{"formula": "Hf3ZrS8", "sg": "R-3m", "case": "n-type carriers", "xc": "r2SCAN + spin-orbit coupling", "remark": "The undoped crystal's own electrons and holes change the coefficient by 10 μV/K or more up to 10¹⁸ per cm³ at 900 K, and the second set's often at heavier doping and lower temperature too. Those values hang on the gap, and on giving electrons and holes the same relaxation time. r2SCAN usually makes a gap too narrow. HSE06 gives these bands a gap of 1.69 eV", "Seebeck coefficient at 600 K (doping 1e+18 per cm³) [μV/K]": -639, "Seebeck coefficient at 600 K (doping 1e+19 per cm³) [μV/K]": -441, "Seebeck coefficient at 600 K (doping 1e+20 per cm³) [μV/K]": -250, "Seebeck coefficient at 600 K (doping 1e+21 per cm³) [μV/K]": -93}
{"formula": "Ba2V2Se2OF2", "sg": "I4/mmm", "xc": "PBEsol+SOC", "remark": "not the ground state", "net magnetic moment [μB per atom]": 0.55}